Calculated properties

r2SCAN+U predicts that PuMn2CaO6 (Cm) has a cell volume of 224.4 Å³, a number of formula units Z of 2 and a volume per atom of 11.22 Å³.